| compound | space group | functional | result |
|---|---|---|---|
| Ga1 Pt1 Rh2 | P4/mmm | r2SCAN | nearest-neighbour Rh–Ga distance 2.70 Å; nearest-neighbour Rh–Pt distance 2.70 Å |
| Mg2ZnN2 | C2/m | r2SCAN | nearest-neighbour Zn–N distance 1.90 Å; nearest-neighbour Mg–N distance 2.04 Å |
| F6 Li1 Mo1 Sr1 | P312 | r2SCAN+U | nearest-neighbour Li–F distance 2.05 Å; nearest-neighbour Mo–F distance 2.06 Å; nearest-neighbour Sr–F distance 2.43 Å |
| La3 Si2 Zn2 | C2/m | r2SCAN | shortest Si–Si bond length 2.45 Å; nearest-neighbour Zn–Si distance 2.50 Å; nearest-neighbour La–Zn distance 3.14 Å |
| Ag2 Cl6 Cu1 Pd1 | P1 | r2SCAN+rVV10 | nearest-neighbour Cu–Cl distance 2.23 Å; nearest-neighbour Pd–Cl distance 2.30 Å; nearest-neighbour Ag–Cl distance 2.55 Å |
| Sc4RuPt3 | I4/mmm | r2SCAN | nearest-neighbour Sc–Pt distance 2.77 Å; nearest-neighbour Sc–Ru distance 2.81 Å |
| Au1 Hf2 N1 V1 | P4/mmm | r2SCAN | nearest-neighbour V–N distance 2.02 Å; nearest-neighbour Hf–N distance 2.19 Å; nearest-neighbour Hf–Au distance 2.98 Å |
| Br2 Tl1 | Pnna | r2SCAN+rVV10 | nearest-neighbour Tl–Br distance 2.59 Å |
| Y2RuAlC | P4/mmm | r2SCAN | nearest-neighbour Ru–C distance 1.95 Å; nearest-neighbour Y–C distance 2.48 Å; nearest-neighbour Y–Al distance 3.15 Å |
| Al4 Fe1 Mn3 | P4/mmm | r2SCAN | nearest-neighbour Fe–Al distance 2.62 Å; nearest-neighbour Mn–Al distance 2.65 Å |
| Pt1 Rh1 Ti1 Zn1 | F-43m | r2SCAN | nearest-neighbour Rh–Zn distance 2.65 Å; nearest-neighbour Ti–Pt distance 2.65 Å; nearest-neighbour Ti–Rh distance 2.65 Å |
| O6 Os1 Rb2 Y1 | Fm-3m | r2SCAN | nearest-neighbour Os–O distance 1.89 Å; nearest-neighbour Y–O distance 2.27 Å; nearest-neighbour Rb–O distance 2.95 Å |
| Ba1 Ge1 Mg1 | P2_13 | r2SCAN | nearest-neighbour Mg–Ge distance 2.69 Å; nearest-neighbour Ba–Ge distance 3.38 Å |
| Na2Ni(CO3)(SO4) | P21/m | r2SCAN+U | nearest-neighbour C–O distance 1.25 Å; nearest-neighbour S–O distance 1.47 Å; nearest-neighbour Ni–O distance 2.02 Å; nearest-neighbour Na–O distance 2.23 Å |
| DyRh2Si2 | I4/mmm | r2SCAN | nearest-neighbour Rh–Si distance 2.38 Å; nearest-neighbour Dy–Si distance 3.10 Å |
| As1 Eu2 Mo1 O8 | I-4 | r2SCAN | nearest-neighbour As–O distance 1.70 Å; nearest-neighbour Mo–O distance 1.78 Å; nearest-neighbour Eu–O distance 2.45 Å |
| VNi6 | R-3m | r2SCAN | shortest Ni–Ni bond length 2.32 Å; nearest-neighbour V–Ni distance 2.39 Å |
| rhombohedral graphite (carbon) | - | r2SCAN+rVV10 | shortest C–C bond length 1.42 Å |
| Br1 Ge1 Te1 | C2/m | r2SCAN+rVV10 | nearest-neighbour Ge–Br distance 2.40 Å; shortest Te–Te bond length 2.77 Å |
| Dy3 Na4 Pu1 S8 | R-3m | r2SCAN | nearest-neighbour Dy–S distance 2.75 Å; nearest-neighbour Pu–S distance 2.79 Å; nearest-neighbour Na–S distance 2.89 Å |
| Cr2 Ga1 O6 Sc1 | R3 | r2SCAN+U | nearest-neighbour Ga–O distance 1.94 Å; nearest-neighbour Cr–O distance 1.97 Å; nearest-neighbour Sc–O distance 2.03 Å |
| C1 Ga1 Mo2 | C2/m | r2SCAN | nearest-neighbour Mo–C distance 2.09 Å; nearest-neighbour Mo–Ga distance 2.62 Å |
| Au4 Pu3 Zn2 | C2/m | r2SCAN | nearest-neighbour Au–Zn distance 2.60 Å; nearest-neighbour Pu–Au distance 3.08 Å |
| Al4 Ba2 In3 Zn1 | P-4m2 | r2SCAN | nearest-neighbour In–Al distance 2.76 Å; nearest-neighbour Zn–Al distance 2.76 Å; nearest-neighbour Ba–Al distance 3.60 Å |
| Au2 Cu3 Zn6 | Imm2 | r2SCAN | nearest-neighbour Cu–Zn distance 2.48 Å; shortest Zn–Zn bond length 2.53 Å; nearest-neighbour Au–Zn distance 2.60 Å |
| ordered Zr0.5Ti0.5Sb0.5P0.5 | P-6m2 | r2SCAN | nearest-neighbour Ti–P distance 2.47 Å; nearest-neighbour Zr–P distance 2.60 Å; nearest-neighbour Ti–Sb distance 2.84 Å; nearest-neighbour Zr–Sb distance 2.94 Å |
| Ag6ZnF8 | R-3 | r2SCAN | nearest-neighbour Zn–F distance 2.02 Å; nearest-neighbour Ag–F distance 2.37 Å |
| Ir1 Mg2 Sc3 | Cmmm | r2SCAN | nearest-neighbour Sc–Ir distance 2.78 Å; nearest-neighbour Sc–Mg distance 2.88 Å |
| Bi1 La4 Si1 Te2 | P2/m | r2SCAN+rVV10 | nearest-neighbour La–Si distance 3.08 Å; nearest-neighbour La–Bi distance 3.22 Å; nearest-neighbour La–Te distance 3.25 Å |
| Ba1 Li1 P1 | P6_3/mmc | r2SCAN+rVV10 | nearest-neighbour Li–P distance 2.60 Å; nearest-neighbour Li–Ba distance 3.38 Å |
| In1 Sc6 Zr1 | P4/mmm | r2SCAN | nearest-neighbour Sc–In distance 3.22 Å; shortest Sc–Sc bond length 3.22 Å; nearest-neighbour Sc–Zr distance 3.22 Å |
| Bi3 Ce1 K4 S8 | R-3m | r2SCAN+rVV10 | nearest-neighbour Bi–S distance 2.85 Å; nearest-neighbour Ce–S distance 2.86 Å; nearest-neighbour K–S distance 3.17 Å |